1. SrCaAg2As2 (P-3m1): r2SCAN S_vib(50 K) 40.2 J/(mol K), S_vib(100 K) 105.0 J/(mol K), S_vib(200 K) 194.4 J/(mol K), S_vib(298 K) 251.4 J/(mol K), S_vib(600 K) 354.6 J/(mol K), S_vib(1000 K) 430.2 J/(mol K)
2. Zr4Zn2O (C2/m): r2SCAN S_vib(50 K) 19.6 J/(mol K), S_vib(100 K) 70.7 J/(mol K), S_vib(200 K) 159.6 J/(mol K), S_vib(298 K) 221.9 J/(mol K), S_vib(600 K) 338.1 J/(mol K), S_vib(1000 K) 426.3 J/(mol K)
3. Ba2YBiO6 (R-3): r2SCAN S_vib(50 K) 29 J/(mol K), S_vib(100 K) 88 J/(mol K), S_vib(200 K) 193 J/(mol K), S_vib(298 K) 272 J/(mol K), S_vib(600 K) 430 J/(mol K), S_vib(1000 K) 554 J/(mol K)
4. C6H6CuN5 (Pmmn): r2SCAN+rVV10 S_vib(50 K) 47 J/(mol K), S_vib(100 K) 119 J/(mol K), S_vib(200 K) 234 J/(mol K), S_vib(298 K) 319 J/(mol K), S_vib(600 K) 508 J/(mol K), S_vib(1000 K) 679 J/(mol K)
5. δ′-Ti2N (I4_1/amd): r2SCAN S_vib(50 K) 1.8 J/(mol K), S_vib(100 K) 10.5 J/(mol K), S_vib(200 K) 33.3 J/(mol K), S_vib(298 K) 53.7 J/(mol K), S_vib(600 K) 98.4 J/(mol K), S_vib(1000 K) 135.0 J/(mol K)
6. Cu3PO4 (P-3m1): r2SCAN S_vib(50 K) 33.6 J/(mol K), S_vib(100 K) 81.6 J/(mol K), S_vib(200 K) 156.0 J/(mol K), S_vib(298 K) 211.2 J/(mol K), S_vib(600 K) 328.0 J/(mol K), S_vib(1000 K) 424.0 J/(mol K)
7. Sc(TeO3)F (Pnna): r2SCAN S_vib(50 K) 9.6 J/(mol K), S_vib(100 K) 35.4 J/(mol K), S_vib(200 K) 87.6 J/(mol K), S_vib(298 K) 130.2 J/(mol K), S_vib(600 K) 221.4 J/(mol K), S_vib(1000 K) 294.6 J/(mol K)
8. SrAuSi3 (I4mm): r2SCAN S_vib(50 K) 17.0 J/(mol K), S_vib(100 K) 52.5 J/(mol K), S_vib(200 K) 114.5 J/(mol K), S_vib(298 K) 158.0 J/(mol K), S_vib(600 K) 241.5 J/(mol K), S_vib(1000 K) 304.5 J/(mol K)
9. AuAsS (Pca2_1): r2SCAN+rVV10 S_vib(50 K) 15.9 J/(mol K), S_vib(100 K) 39.0 J/(mol K), S_vib(200 K) 76.5 J/(mol K), S_vib(298 K) 103.2 J/(mol K), S_vib(600 K) 153.0 J/(mol K), S_vib(1000 K) 190.8 J/(mol K)
10. MgMn3Te4 (P-4m2): r2SCAN+rVV10 S_vib(50 K) 66.4 J/(mol K), S_vib(100 K) 144.8 J/(mol K), S_vib(200 K) 259.2 J/(mol K), S_vib(298 K) 332.8 J/(mol K), S_vib(600 K) 469.6 J/(mol K), S_vib(1000 K) 570.4 J/(mol K)
11. Y3MnO6 (Cmc2_1): r2SCAN+U S_vib(50 K) 11 J/(mol K), S_vib(100 K) 45 J/(mol K), S_vib(200 K) 129 J/(mol K), S_vib(298 K) 202 J/(mol K), S_vib(600 K) 356 J/(mol K), S_vib(1000 K) 478 J/(mol K)
12. C4H14Al2N2O10P2 (P2_1/c): r2SCAN+rVV10 S_vib(50 K) 24 J/(mol K), S_vib(100 K) 78 J/(mol K), S_vib(200 K) 201 J/(mol K), S_vib(298 K) 316 J/(mol K), S_vib(600 K) 626 J/(mol K), S_vib(1000 K) 938 J/(mol K)